crystal  symmetry  system  method  remark  substitution energy [eV]
La₂Pd₄GaAs₃  C222, No. 21  Au substituting for Pd (site 3 of 3), 1-in-12 replacement  MS-PBEl  doubtful: it includes the strain energy of another functional's geometry  0.62
Mg₃TaPd₄  P4/mmm, No. 123  Nb substituting for Ta, 1-in-4 replacement  r2SCAN  -  -0.07